Crystal & Space group & Functional & Bulk modulus K [GPa] \\
\hline
SSi & No. 15 & r2SCAN+rVV10 & 39 \\
Ba$_{7}$F$_{34}$Fe$_{7}$ & No. 12 & r2SCAN+U & 57 \\